Task: estimate the r2SCAN result for Ca3Pd4Ga4 (I-43m).
Answer: average QTAIM charge of Ca 1.41 e, average QTAIM charge of Pd -1.01 e and average QTAIM charge of Ga -0.05 e